{"compound": "IrBiSb", "space_group": "P21/c", "method": "r2SCAN meta-GGA", "wavelength of the dip in reflectivity [nm]": 580, "dip reflectivity R_dip [%]": 49}
{"compound": "CeTcAsN", "space_group": "P4/nmm", "method": "r2SCAN meta-GGA", "wavelength of the dip in reflectivity [nm]": 480, "dip reflectivity R_dip [%]": 33}
{"compound": "HfPdAg", "space_group": "Cmcm", "method": "r2SCAN meta-GGA", "wavelength of the dip in reflectivity [nm]": 740, "dip reflectivity R_dip [%]": 39}
{"compound": "SrCaRh2Ge2", "space_group": "P4mm", "method": "r2SCAN meta-GGA", "wavelength of the dip in reflectivity [nm]": 460, "dip reflectivity R_dip [%]": 36}
{"compound": "Ca3Mg5Ag", "space_group": "P-62m", "method": "r2SCAN meta-GGA", "wavelength of the dip in reflectivity [nm]": 630, "dip reflectivity R_dip [%]": 73}
{"compound": "Mg4AgGa3", "space_group": "Pmma", "method": "r2SCAN meta-GGA", "wavelength of the dip in reflectivity [nm]": 440, "dip reflectivity R_dip [%]": 71}
{"compound": "MgHfRhZn", "space_group": "F-43m", "method": "r2SCAN meta-GGA", "wavelength of the dip in reflectivity [nm]": 600, "dip reflectivity R_dip [%]": 30}
{"compound": "Zn2GaAl8", "space_group": "C2/m", "method": "r2SCAN meta-GGA", "wavelength of the dip in reflectivity [nm]": 720, "dip reflectivity R_dip [%]": 81}
{"compound": "Nd2BiO2", "space_group": "I4/mmm", "method": "r2SCAN meta-GGA", "wavelength of the dip in reflectivity [nm]": 540, "dip reflectivity R_dip [%]": 9}
{"compound": "La2AgAl7", "space_group": "P4mm", "method": "r2SCAN meta-GGA", "wavelength of the dip in reflectivity [nm]": 480, "dip reflectivity R_dip [%]": 57}
{"compound": "Y2CuAu3Ga4", "space_group": "P-4m2", "method": "r2SCAN meta-GGA", "wavelength of the dip in reflectivity [nm]": 430, "dip reflectivity R_dip [%]": 43}
{"compound": "UNi4Sn", "space_group": "F-43m", "method": "r2SCAN meta-GGA", "wavelength of the dip in reflectivity [nm]": 670, "dip reflectivity R_dip [%]": 51}
{"compound": "Mg2HfZrRh4", "space_group": "P4/mmm", "method": "r2SCAN meta-GGA", "wavelength of the dip in reflectivity [nm]": 580, "dip reflectivity R_dip [%]": 32}
{"compound": "Y2HfAg", "space_group": "P4/mmm", "method": "r2SCAN meta-GGA", "wavelength of the dip in reflectivity [nm]": 410, "dip reflectivity R_dip [%]": 45}
{"compound": "Zr4ZnGeC2", "space_group": "P-6m2", "method": "r2SCAN meta-GGA", "wavelength of the dip in reflectivity [nm]": 420, "dip reflectivity R_dip [%]": 39}
{"compound": "Y3Rh5Ga2", "space_group": "P4/mbm", "method": "r2SCAN meta-GGA", "wavelength of the dip in reflectivity [nm]": 410, "dip reflectivity R_dip [%]": 36}
{"compound": "Sc4RhPdGa2", "space_group": "R-3m", "method": "r2SCAN meta-GGA", "wavelength of the dip in reflectivity [nm]": 580, "dip reflectivity R_dip [%]": 31}
{"compound": "CaScPt2Zn2", "space_group": "P-3m1", "method": "r2SCAN meta-GGA", "wavelength of the dip in reflectivity [nm]": 490, "dip reflectivity R_dip [%]": 44}
{"compound": "Ti5Ni4Ru", "space_group": "P4/mmm", "method": "r2SCAN meta-GGA", "wavelength of the dip in reflectivity [nm]": 630, "dip reflectivity R_dip [%]": 37}
{"compound": "TiMo2NiP4", "space_group": "P-3m1", "method": "r2SCAN meta-GGA", "wavelength of the dip in reflectivity [nm]": 630, "dip reflectivity R_dip [%]": 46}
{"compound": "Ca3Ni2As3", "space_group": "Cmcm", "method": "r2SCAN meta-GGA", "wavelength of the dip in reflectivity [nm]": 480, "dip reflectivity R_dip [%]": 26}
{"compound": "MgPt2Ga", "space_group": "I4/mmm", "method": "r2SCAN meta-GGA", "wavelength of the dip in reflectivity [nm]": 510, "dip reflectivity R_dip [%]": 44}
{"compound": "La2Pt4AgGa3", "space_group": "P-4m2", "method": "r2SCAN meta-GGA", "wavelength of the dip in reflectivity [nm]": 440, "dip reflectivity R_dip [%]": 40}
{"compound": "B19 MoRh", "method": "r2SCAN meta-GGA", "wavelength of the dip in reflectivity [nm]": 690, "dip reflectivity R_dip [%]": 58}